Compound; Symmetry; System; Functional; Median MFP of heat-carrying phonons [nm]; Median speed of heat-carrying phonons [km s⁻¹]; Median phonon lifetime (heat-carrying modes) [ps]
monoclinic BaSiS3; C2/c; T = 600 K; r2SCAN+rVV10; 22; 2.0; 9.5
orthorhombic Sr3Cu2O5; Immm; T = 300 K; r2SCAN meta-GGA; 28; 3.2; 7.9
orthorhombic CsDyCdSe3; Cmcm; T = 300 K; r2SCAN+rVV10; 13; 1.4; 9.8
monoclinic Sr2Bi2O5; P21/c; T = 300 K; r2SCAN meta-GGA; 12; 1.9; 5.7
half-Heusler CePdBi; -; T = 300 K; r2SCAN+rVV10; 22; 1.8; 11
cubic Y2Ni2O7; Fd-3m; T = 600 K; r2SCAN+U; 35; 4.1; 5.7
orthorhombic niobium oxytrifluoride (NbOF3); Aem2; T = 300 K; r2SCAN+rVV10; 5.8; 3.2; 1.7
perovskite RbMnF3; Pm-3m; at 300 K; r2SCAN+U; 2.8; 2.4; 1.2
monoclinic zirconium titanate (ZrTiO4); P2/c; T = 300 K; r2SCAN meta-GGA; 14; 3.8; 3.4
monoclinic Ca2Mn3O8; C2/m; T = 300 K; r2SCAN+U; 65; 4.0; 14
monoclinic palladium selenite (PdSeO3); C2/m; T = 300 K; r2SCAN+rVV10; 19; 2.1; 7.7
Ba3Si2As4; C2/c; at 600 K; r2SCAN+rVV10; 10; 1.8; 4.6
CdI2-type hafnium disulfide; -; T = 300 K; r2SCAN+rVV10; 90; 3.1; 27
tetragonal Sr2SbH; P4/nmm; T = 600 K; r2SCAN+rVV10; 7.5; 1.9; 4.3
monoclinic Ba3Al2S6; C2/c; T = 600 K; r2SCAN+rVV10; 8.8; 2.0; 4.0
rhombohedral Ga4AlSb5; R3m; T = 300 K; r2SCAN+rVV10; 590; 2.2; 280
tetragonal KYCu2O4; P4/mmm; T = 600 K; r2SCAN meta-GGA; 7.9; 3.6; 2.5
Ga-1212 (Sr2YCu2GaO7); -; T = 300 K; r2SCAN meta-GGA; 9.8; 2.5; 4.5
trigonal Na14Mn2O9; P-3; T = 300 K; r2SCAN+U; 41; 3.5; 8.8
Co3O4; Fd-3m; at 300 K; r2SCAN+U; 210; 4.0; 47
orthorhombic CdZnSe2; Pmn21; T = 300 K; r2SCAN+rVV10; 60; 1.7; 39
Ta5Ge3; I4/mcm; at 300 K; r2SCAN meta-GGA; 65; 2.7; 26
BaHfN2; P4/nmm; at 600 K; r2SCAN meta-GGA; 5.2; 2.3; 2.9
tetragonal Zn4TeSe2S; I-42m; T = 300 K; r2SCAN meta-GGA; 180; 2.2; 69
Na2ReO3; P63/mcm; at 300 K; r2SCAN meta-GGA; 25; 2.4; 10
monoclinic Ag2CuPtO4; P2/m; T = 300 K; r2SCAN meta-GGA; 6.3; 2.5; 2.6
Ca2SiS4; Pnma; at 600 K; r2SCAN meta-GGA; 17; 2.6; 5.8
AgBiP2S6; P-1; at 300 K; r2SCAN+rVV10; 42; 1.9; 19
monoclinic zirconium triselenide (ZrSe3); P21/m; T = 300 K; r2SCAN+rVV10; 34; 2.1; 15
tetragonal In2AsP; P-4m2; T = 600 K; r2SCAN+rVV10; 380; 2.4; 160
MgScInS4; Imma; at 600 K; r2SCAN meta-GGA; 56; 3.1; 17
LaBiO4; P21/c; at 600 K; r2SCAN meta-GGA; 15; 2.4; 6.2